Computed values

## Y3AgAl3Ge2 in P-62m
PET-MAD-S 1.6 (machine-learned potential) results
lowest zone-centre optic mode frequency (negative when imaginary): 89.82 1/cm

## Sc3FeRh2 in P4/mmm
HSE06 results
remark: doubtful
lowest zone-centre optic mode frequency (negative when imaginary): 66.33 1/cm

## BaAg₂Br₈ (barium silver bromide) in I422
GGA-PBEsol results
lowest zone-centre optic mode frequency (negative when imaginary): 33.71 1/cm

## intermetallic SrMgAu₂In₂ in P3̄m1
HSE06 results
lowest zone-centre optic mode frequency (negative when imaginary): 41.82 1/cm

## MgMnNi4Au2N2 in I4/mmm, -2% biaxial strain in the (100) plane
GGA-PBEsol results
remark: not the ground state
lowest zone-centre optic mode frequency (negative when imaginary): 58.06 1/cm

## MgCdSi₂P₄ in I4̄, -1.2% equibiaxial strain in (001)
HSE06 results
lowest zone-centre optic mode frequency (negative when imaginary): 91.30 1/cm

## BaIrAs2 in R-3m
GGA-PBEsol results
lowest zone-centre optic mode frequency (negative when imaginary): 93.78 1/cm
phonon resistivity ρph perpendicular to c at T = 300 K: 25.36 micro-ohm cm
300 K lattice-scattering resistivity along c: 62.98 micro-ohm cm
electron-phonon coupling constant λ: 0.494
electron MFP at 300 K: 5.833 nm

## TaMo6 in R-3m, -1% biaxial strain in the (0001) plane
EAM (force field) results
lowest zone-centre optic mode frequency (negative when imaginary): 142.1 1/cm

## magnesium cyanamide in P6₃/mmc, shear strain of +4.5% between the [11̄00] and [0001] directions
r²SCAN results
lowest zone-centre optic mode frequency (negative when imaginary): 46.00 1/cm
average high-frequency dielectric constant: 3.219
n_avg (long-wavelength limit, mean over directions): 1.794

## intermetallic Mg₃Y₂Mn in P4/mmm
GGA-PBEsol results
lowest zone-centre optic mode frequency (negative when imaginary): 80.54 1/cm

## Cd₆S₃Se₂Te in C2/m
PET-MAD-S 1.6 (machine-learned potential) results
lowest zone-centre optic mode frequency (negative when imaginary): 31.02 1/cm

## intermetallic InGa₅Bi₆ in P3m1, under 2 GPa pressure
r²SCAN results
lowest zone-centre optic mode frequency (negative when imaginary): 19.22 1/cm

## YPdAgGe₂ (yttrium palladium silver germanide) in I4̄m2
GGA-PBEsol results
lowest zone-centre optic mode frequency (negative when imaginary): 86.51 1/cm

## InGa₃AsSb₃ in R3m, -3% equibiaxial strain in (0001)
PET-OMat-S (machine-learned potential) results
lowest zone-centre optic mode frequency (negative when imaginary): 14.42 1/cm

## K₂AgBr₇ (potassium silver bromide) in I4/mmm
GGA-PBEsol results
lowest zone-centre optic mode frequency (negative when imaginary): -38.33 1/cm

## TaNi₂Si₂ (tantalum nickel silicide) in I4/mmm
GGA-PBEsol results
lowest zone-centre optic mode frequency (negative when imaginary): 135.7 1/cm